Calculated properties

Mn2Co2NiRhSn2 [R3m], neutral Co vacancy by r2SCAN meta-GGA → net moment change per monovacancy (ΔM_vac) -2.39 Bohr magnetons
magnesium metagermanate ilmenite, neutral oxygen vacancy by r2SCAN meta-GGA → net moment change per monovacancy (ΔM_vac) 0.00 Bohr magnetons
InZr4N3 [P63/mmc], neutral nitrogen vacancy by r2SCAN meta-GGA → net moment change per monovacancy (ΔM_vac) 0.00 Bohr magnetons
Pr2Pa2O7 [Fd-3m], neutral oxygen vacancy by r2SCAN meta-GGA (remark: 4f moments left out) → net moment change per monovacancy (ΔM_vac) 0.00 Bohr magnetons
Sc2CoGa [Fm-3m], neutral gallium vacancy by r2SCAN meta-GGA → net moment change per monovacancy (ΔM_vac) 0.00 Bohr magnetons
Tm3RuZn2 [P4/mmm], neutral thulium vacancy by r2SCAN meta-GGA (remark: 4f moments left out) → net moment change per monovacancy (ΔM_vac) 0.00 Bohr magnetons